Calculated properties

Compound & Space group & System & Functional & Remark & Result \\
\hline
AlCu$_2$Mg$_6$ & Immm & - & r2SCAN & - & bare Drude plasma energy 4.73 eV; first (lowest) plasmon energy 11.55 eV; localised surface plasmon Q factor (−ε$_1$/ε$_2$) for 633 nm light 1.7; percentage of solar radiation absorbed by an opaque slab 17 %; VLT (10 nm film) 20 %; hyperbolic bandwidth 0.00 eV \\
In$_2$AsN & P4/mmm & under 2 GPa & PBEsol & - & lowest zone-center optical phonon frequency (negative if imaginary) -167.2 cm⁻¹ \\
Co$_4$ZnS$_8$ & F$\bar{4}$3m & - & r2SCAN & - & stiffness coefficient c$_{11}$ 122 GPa; stiffness coefficient c$_{12}$ 64.0 GPa; stiffness coefficient c$_{44}$ 0.5 GPa \\
DyAs & Fm$\bar{3}$m & - & HSE06 & 4f levels left out & theoretical energy gap 0.00 eV \\
1T-TaSe2 & P-3m1 & - & rev-vdW-DF2 & - & lowest zone-center optical phonon frequency (negative if imaginary) 150.0 cm⁻¹ \\
Ru$_2$HgRbO$_8$ & C2/m & - & r2SCAN & - & total magnetic moment per atom 0.00 μB/atom \\
C$_{20}$H$_{20}$N$_6$O$_8$Zn & P$\bar{1}$ & - & r2SCAN+rVV10 & - & V/N 8.7 Å³/atom \\
Co$_6$Zr$_3$Ge$_2$ & Im$\bar{3}$m & - & r2SCAN & - & Ge 4p PDOS per atom integrated over occupied states 3.3; Ge 4p-band center vs. E$_F$ (occupied states) -3.90 eV \\